PET-OMAD-S (machine-learned potential) gives In6P5As (Pm) a unit cell volume (Z = 1) of 310.3 Å³.
PBEsol gives antiperovskite Sr3NSb (Pm-3m) a unit cell volume (5 atoms) of 136.0 Å³.